Simulation summary

1. InGa3Se2S2 (Pm, No. 6): PBE+D3(BJ) unit cell volume 390.1 Å³, number of formula units Z 2
2. NaNi2AlSe4 (I-42m, No. 121): PET-OMat-S (machine-learned potential) unit cell volume (16 atoms) 345.5 Å³
3. Bi4PO4Cl (C2/m): SevenNet-l3i5 (machine-learned potential) unit cell volume 389.6 Å³, number of atoms in the cell 20
4. gamma-CuI (F-43m): HSE06 unit cell volume (Z = 4) 226.5 Å³
5. ZnPb2I6 (C2/m, No. 12): rVV10 unit cell volume (18 atoms) 720.6 Å³
6. chalcopyrite MgSnAs2 (I-42d, No. 122): PBE unit cell volume 457.3 Å³, number of atoms in the cell 16
7. WCo3PtNi3 (P-4m2): PBEsol unit cell volume 92.28 Å³, number of formula units Z 1, volume per atom 11.54 Å³
8. fergusonite yttrium niobate (C2/c, No. 15): MACE-MPA-0 (machine-learned potential) unit cell volume 308.8 Å³, number of atoms in the cell 24
9. RhCuF6 (Cm, No. 8): rVV10 (remark: doubtful) unit cell volume (48 atoms) 597.5 Å³
10. NiCuAl (Imm2): PET-OMat-S (machine-learned potential) unit cell volume 72.41 Å³, number of atoms in the cell 6, volume per atom 12.07 Å³
11. Ti2VSi2 (P4/mbm): SCAN+rVV10 unit cell volume 143.7 Å³, number of atoms in the cell 10
12. MgS2 (Pnnm, No. 58): PBEsol unit cell volume (6 atoms) 114.8 Å³
13. hexagonal LaBr3 (P63/m): r2SCANh unit cell volume (8 atoms) 254.2 Å³
14. MgPtIn (F-43m, No. 216): SOGGA unit cell volume (Z = 4) 247.5 Å³
15. 21R-SiC (R3m): PET-OMAD-S (machine-learned potential) unit cell volume (hexagonal axes, Z = 21) 434.7 Å³
16. PtGaSi (F-43m, No. 216): r2SCAN unit cell volume (Z = 4) 199.9 Å³, volume per atom 16.66 Å³
17. LiBaP (P63/mmc): r2SCAN+rVV10 unit cell volume 152.2 Å³, number of formula units Z 2
18. strontium hafnate (Imma, No. 74): PBEsol unit cell volume (20 atoms) 268.9 Å³
19. Hf5Te (C2/m, No. 12): SOGGA unit cell volume 255.0 Å³, number of formula units Z 2
20. Fe2Rh5Pt (I4/mmm, No. 139): r2SCAN unit cell volume (16 atoms) 219.1 Å³
21. CaSc4Zn5 (P4/mmm, No. 123): r2SCAN unit cell volume 194.5 Å³, number of formula units Z 1
22. UP2Se6 (P42/m, No. 84): r2SCAN+rVV10 unit cell volume 508.1 Å³, number of formula units Z 2
23. BaCuN (C2/c, No. 15): r2SCAN unit cell volume (Z = 12) 743.4 Å³, volume per atom 20.65 Å³
24. Zn3Mo2N4 (P3m1, No. 156): r2SCAN unit cell volume (Z = 1) 102.2 Å³, volume per atom 11.36 Å³
25. PtAu (Fd-3m, No. 227): PET-OMAD-S (machine-learned potential) unit cell volume (Z = 16) 508.4 Å³, volume per atom 15.89 Å³
26. rock salt gallium nitride: r2SCAN unit cell volume 74.96 Å³, number of atoms in the cell 8
27. Li8CeO6 (R-3, No. 148): PBE unit cell volume (hexagonal axes) 455.1 Å³, number of formula units Z 3
28. BaPd4Sn12 (Im-3, No. 204): r2SCAN unit cell volume 860.5 Å³, number of formula units Z 2
29. rock salt sodium chloride (Fm-3m, No. 225): BEEF-vdW unit cell volume (8 atoms) 186.1 Å³
30. Ag2HgGeS2Te2 (C2): PBEsol unit cell volume (16 atoms) 420.0 Å³
31. Ta2Te2Se (C2/m): r2SCAN+rVV10 unit cell volume 497.6 Å³, number of atoms in the cell 20, volume per atom 24.88 Å³
32. MgCd2S3 (Cmc21, No. 36): PET-OMAD-S+D3(BJ) (machine-learned potential) unit cell volume (Z = 4) 558.2 Å³, volume per atom 23.26 Å³